Calculated properties

Bi33GaIn34O [#1] by r2SCAN meta-GGA -> net magnetic moment 0.00 μB/formula unit
Mg2N2Sr [#62] by HSE06 hybrid DFT -> magnetic moment 0.00 μB per formula unit
HfMo [#221] by r2SCAN meta-GGA (remark: the magnetic order is undecided) -> total spin moment 0.6 μB/formula unit
Zr2I3Br [P21/m] by r2SCAN+rVV10 -> total spin moment 0.00 μB per formula unit
Ag2ClNO3 [#62] by r2SCAN meta-GGA -> net magnetic moment 0.00 μB per formula unit
ferberite (FeWO4) [P2/c] by vdW-DF2 (remark: in its own antiferromagnetic order) -> net magnetic moment 0.00 μB per formula unit
CrS2 [#13] by DFT (PBE) -> net magnetic moment per formula unit 0.00 μB
FeNiSi4Y2 [#38] by r2SCAN meta-GGA -> magnetic moment per formula unit 0.00 μB
Ca2Fe2TaN5 [P21/c] by r2SCAN meta-GGA -> total spin moment per formula unit 0.00 μB
Gd2Mn4Sn4Y [#71] by MS0 (remark: not the ground state) -> magnetic moment per formula unit 29.25 μB
Ca2MgCo2 [Immm] by HSE06 hybrid DFT (remark: doubtful: the run may have ended in a false, metastable or unconverged electronic or spin state; another spin order may be lower) -> total magnetic moment 3.22 μB/formula unit
CoZn [#187] by revPBE -> magnetic moment per formula unit 1.42 μB
Ba3Hf2O7 [#139] by r2SCAN meta-GGA -> net magnetic moment 0.00 μB/formula unit
F4K2Ni [#139] by r2SCAN+U -> total magnetic moment 0.00 μB per formula unit
LiRu2Sc3 [#164] by r2SCAN meta-GGA -> total magnetic moment per formula unit 0.00 μB
Ca3ZnC [Pm-3m] by r2SCAN meta-GGA -> magnetic moment 1.39 μB per formula unit